* Ga<sub>5</sub>Sn<sub>3</sub> intermetallic (P4/mmm): PET-OMAD-S (machine-learned potential) bulk modulus 53 GPa
* HfZrC (C2/m): r2SCAN bulk modulus 130 GPa
* LaP3O9·3H2O (P-6): r²SCAN+rVV10 bulk modulus 49 GPa
* Co<sub>3</sub>Pd<sub>2</sub> intermetallic (I4/mmm): r2SCAN bulk modulus 186 GPa
* ScZrBi intermetallic (I4/mmm): r2SCAN bulk modulus 80 GPa
* silver hafnium telluride (Ag<sub>4</sub>HfTe<sub>4</sub>) (Pbam): r2SCAN bulk modulus 47 GPa
* Hf2IrAl3 (R-3m): r2SCAN bulk modulus 164 GPa
* V2CrFe (P4/mmm): r2SCAN bulk modulus 122 GPa
* strontium iron aluminum oxide (Sr<sub>2</sub>FeAlO<sub>6</sub>) (P4/mmm): r²SCAN+U bulk modulus 162 GPa
* manganese iridium germanide (MnIrGe) (P-62m): r2SCAN bulk modulus 166 GPa
* Sc<sub>4</sub>RhGa<sub>3</sub> intermetallic (P4/mmm): r2SCAN bulk modulus 96 GPa
* ordered HfNiCuIn<sub>0.5</sub>Al<sub>0.5</sub> (P-4m2): r2SCAN bulk modulus 155 GPa